Computed values

| formula | symmetry | case | theory | calculated direct band gap [eV] |
|---|---|---|---|---|
| C20H8Cl2Mn2O8S2 | P-1 | - | rVV10 | 1.923 |
| AlBP2 | P-4m2 | under 8 GPa | TPSSh | 1.271 |